As3S3O2 (I4/mmm) by r²SCAN+D3(BJ) → crystal density 4.611 g/cc, mean NN distance 2.186 Å, unit cell dimension a 3.577 Å, length of lattice vector c 39.75 Å, mean first-shell distance at the As site 2.260 Å
wolframite-type scandium tantalate, interstitial O by HSE06 → no-phonon line energy for electron trapping by the defect in charge state +1 4.75 eV, Franck–Condon shift for electron capture at charge +1 1.51 eV, mean phonon energy of the q → q − 1 electron-capture transition with q = +1 77 meV, S (Huang–Rhys, lower bound) for e⁻ capture at q = +1 19.7, classical ΔEb for nonradiative electron capture at charge +1 1.73 eV, peak photon energy emitted if electron capture by the +1 charge state is radiative 3.24 eV
Pm-3m YZn(110) on P-3m1 Mg3Nb6O11(11-20) by r²SCAN+rVV10 → minimum interfacial distance 2.09 Å, dipole potential step across the interface 0.05 eV
BaC2O4·H2O (C2/m) by r2SCAN → E_f -1.70 eV atom⁻¹
monoclinic CuAuSe4 (P21/m), P replacing Se, 2e (0.57, 0.25, 0.63), under optimal growth conditions for forming this defect by r²SCAN with HSE06 band edges → defect formation energy ΔHD,q (q = +1, EF = EV) 1.09 eV, defect formation energy ΔHD,q (q = 0, EF = EV) 1.19 eV, defect formation energy ΔHD,q (q = -1, EF = EV) 1.33 eV
Fm-3m Au(111) on Fm-3m SrS(100) by r²SCAN+rVV10 (remark: this method failed a lab check: work of separation) → W_sep 0.878 J m⁻²
orthorhombic Gd3Zn11 (Immm) by r2SCAN → bulk resistivity times mean free path along the axis where the product is largest 21.2 ×10⁻¹⁶ Ω m², current spin polarisation P 5 %
cubic rubidium hexafluoromanganate(IV) by GW (G0W0 from r²SCAN) → calculated energy band gap 7.22 eV